Simulation summary

Compound  Theory  Remark  Vibrational thermal conductivity at 300 K [W/(m K)]
amorphous Co62B28Si10  r²SCAN  a learned potential made the glass; this method failed its lab check  0.90
amorphous Fe44Co37Nb12Si7  r²SCAN  a learned potential made the glass; some cells are partly ordered; this method failed its lab check  0.86
amorphous Fe60B25Nb15  r²SCAN  a learned potential made the glass; this method failed its lab check  0.76
amorphous Co60Si20Zr12Mo8  r²SCAN  a learned potential made the glass; this method failed its lab check  0.72
amorphous B27Co73 alloy  r²SCAN  a learned potential made the glass; this method failed its lab check  0.92
amorphous Co77Cr8Ta15 alloy  r²SCAN  a learned potential made the glass; some cells are partly ordered; this method failed its lab check  0.72
amorphous C10Fe67.5P15V7.5 alloy  r²SCAN  a learned potential made the glass; this method failed its lab check  0.84
amorphous B5Fe71Mo6P18 alloy  r²SCAN  a learned potential made the glass; this method failed its lab check  0.83